crystal; symmetry; functional; result; expt.
BaPd₂Ga; R-3m, no. 166; r2SCAN; "modulus of rigidity 19.5 GPa; modulus of elasticity in tension 52.8 GPa; Poisson's ratio 0.35; mass per unit volume 7.38 g cm⁻³; bulk modulus −V(∂P/∂V) 58.5 GPa; Ranganathan–Ostoja-Starzewski anisotropy index 0.63"; -
Ti₄Au₃Al₂; C2/m, no. 12; r2SCAN; "modulus of rigidity 54.0 GPa; modulus of elasticity in tension 142 GPa; Poisson's ratio 0.32; mass per unit volume 9.32 g cm⁻³; bulk modulus −V(∂P/∂V) 126 GPa; Ranganathan–Ostoja-Starzewski anisotropy index 1.8"; -
KSbS₂; C2/c, no. 15; r²SCAN+rVV10; "modulus of rigidity 9.3 GPa; modulus of elasticity in tension 24.3 GPa; Poisson's ratio 0.31; mass per unit volume 3.26 g cm⁻³; bulk modulus −V(∂P/∂V) 18.8 GPa; Ranganathan–Ostoja-Starzewski anisotropy index 6.3"; density 3.19 g/cm³ (direct density measurement)
RhSnS; P21/c; r²SCAN+rVV10; "modulus of rigidity 75 GPa; modulus of elasticity in tension 189 GPa"; -